Q: What does r²SCAN+rVV10 give for C8H24FeN2Se10Sn4 (space group I-4, tetragonal)?
A: The electric field gradient V_zz at Fe is 17.3 ×10²¹ V/m², the quadrupole asymmetry parameter for iron is 0.00, the electric field gradient V_zz at Sn is -6.96 ×10²¹ V/m² and the quadrupole asymmetry parameter for tin is 0.29.

Q: What does DFT-r2SCAN give for Ti2Pt3Zn2 (space group R-3m, rhombohedral)?
A: The average Bader volume of Ti is 9.8 Å3, the average Bader volume of Pt is 21.7 Å3 and the average Bader volume of Zn is 14.1 Å3.

Task: estimate the DFT-r2SCAN result for barium antimonate (space group P-31m, trigonal).
Answer: electric field gradient V_zz at Ba -10.8 ×10²¹ V/m², quadrupole asymmetry parameter for barium 0.00, size of the Ba NMR quadrupolar coupling C_Q 61.4 MHz, max. NQR freq. (Ba) 30.7 MHz, electric field gradient V_zz at Sb 3.18 ×10²¹ V/m² and quadrupole asymmetry parameter for antimony 0.00

Task: estimate the r²SCAN+rVV10 result for a-Si0.63Al0.28B0.09O0.96N0.57 (remark: a learned potential made the glass).
Answer: mean Z*_Al 2.78 e, mean Z*_B 1.98 e, mean Z*_N -2.13 e, mean Z*_O -1.83 e and mean Z*_Si 3.21 e